DFT results

When LaY₂Al in Amm2, no. 38 is calculated with r²SCAN, the energy above the ground-state hull is 53 meV atom⁻¹, the cohesive energy of the solid is 4.14 eV atom⁻¹, the DOS(E_F) is 1.05 per eV per atom, the bare Sommerfeld coefficient is 9.88 mJ/(mol K²) and the mass density is 5.00 g/cm³.